Calculated properties

crystal; symmetry; system; functional; K_0 [GPa]
GaHf4S8; #216; on the lattice of Ti4GaS8; PET-OMat-S (machine-learned potential); 101
V2Y2Ge2C; #139; -; r²SCAN; 108